Calculated properties

According to r2SCAN, monoclinic La₈PtIn₂ in C2/m has an absorption cross section per unit volume of a small sphere in water from 400 to 700 nm of 15 μm²/μm³ and an absorption cross section per unit volume of a small sphere in water from 700 to 1350 nm of 4.1 μm²/μm³.
According to r²SCAN+rVV10, BaCuCrTe3 in P21/m (at 300 K) has a κph ∥ a of 1.2 W m⁻¹ K⁻¹, a lattice thermal conductivity κl in the b direction of 2.8 W m⁻¹ K⁻¹ and a κL along c of 1.4 W m⁻¹ K⁻¹.